Crystal  Symmetry  Case  Method  Result
ZnMgPN3  Cmc21  chemically disordered alloy  hybrid DFT (HSE06)  calculated Eg^SOC 4.55 eV; calculated min. direct Eg (sampled k-points) 5.52 eV; calculated bowing constant of the band gap 0.49 eV
Sc3IrC4  C2/m  -  DFT (r2SCAN)  calculated Eg^SOC 0.00 eV
AcAg2HgF8  P-1  -  DFT (r2SCAN)  calculated Eg^SOC 0.00 eV
HfRh5Al4  P4/mmm  -  DFT (r2SCAN)  calculated Eg^SOC 0.00 eV
LaMgSn  I4/mmm  -  DFT (r2SCAN)  calculated Eg^SOC 0.00 eV
ZnInAsTe  R3m  temperature: 600, carriers: holes, doping: 19  r2SCAN's bands with HSE06+D3's correction to the gap (with spin-orbit coupling)  calculated Eg^SOC 0.96 eV
HfNiPt  P4/nmm  -  DFT (r2SCAN)  calculated Eg^SOC 0.00 eV
ScPtZnIn  F-43m  -  DFT (r2SCAN)  calculated Eg^SOC 0.00 eV
FeNiPt4Ga2  P4/mmm  -  DFT (r2SCAN)  calculated Eg^SOC 0.00 eV
ordered Ta1.5Nb1.5B2  Amm2  -  DFT (r2SCAN)  calculated Eg^SOC 0.00 eV
Cr2TaSe6  C2/m  -  r2SCAN+rVV10  calculated Eg^SOC 0.00 eV
Pb7In16ZrO40  Fmm2  -  hybrid DFT (HSE06)  calculated Eg^SOC 1.84 eV
rutile-type osmium(IV) oxide  -  -  hybrid DFT (HSE06)  calculated Eg^SOC 0.00 eV
Sc2IrAl3  R-3m  -  DFT (r2SCAN)  calculated Eg^SOC 0.00 eV
YHfIn6  P4/mmm  -  DFT (r2SCAN)  calculated Eg^SOC 0.00 eV
HfZrAl2  P4/mmm  -  DFT (r2SCAN)  calculated Eg^SOC 0.00 eV
Ta2Nb2Rh  I4/mmm  -  DFT (r2SCAN)  calculated Eg^SOC 0.00 eV
InTaSe2  P-6m2  -  DFT (r2SCAN)  calculated Eg^SOC 0.00 eV
LaCuSn2  Cmcm  -  DFT (r2SCAN)  calculated Eg^SOC 0.00 eV
SrIr5Zn7  Imm2  -  DFT (r2SCAN)  calculated Eg^SOC 0.00 eV
Ta2TeSe8  I422  -  hybrid DFT (HSE06)  calculated Eg^SOC 0.00 eV
ordered Zr0.875Ti0.125NbO3N  P1  -  hybrid DFT (HSE06)  calculated Eg^SOC 3.00 eV; mass per unit volume 6.24 g/cm³; energy relative to the most stable decomposition products 48 meV atom⁻¹
Sr4AgAu  P4/mmm  -  DFT (r2SCAN)  calculated Eg^SOC 0.00 eV
In2Sn2S3  C2/c  -  hybrid DFT (HSE06)  calculated Eg^SOC 0.00 eV
SrMo0.1W0.9O4  I41/a  chemically disordered alloy  hybrid DFT (HSE06)  calculated Eg^SOC 5.53 eV
SbTeSe3  P21/m  -  hybrid DFT (HSE06)  calculated Eg^SOC 0.00 eV
Sr6Sn2Ge  P-62m  -  hybrid DFT (HSE06)  calculated Eg^SOC 0.00 eV
Ta4Sb  I4/m  -  DFT (r2SCAN)  calculated Eg^SOC 0.00 eV
telluronevskite (Bi3TeSe2)  P-3m1  -  hybrid DFT (HSE06)  calculated Eg^SOC 0.00 eV
Fe5Ir7  Cmmm  -  DFT (r2SCAN)  calculated Eg^SOC 0.00 eV
Ca2InSn3  Cmmm  -  DFT (r2SCAN)  calculated Eg^SOC 0.00 eV
Zn0.625Mg0.375SiN2  Pna21  chemically disordered alloy  hybrid DFT (HSE06)  calculated Eg^SOC 5.04 eV; calculated min. direct gap 5.48 eV; calculated bowing constant of the band gap 0.31 eV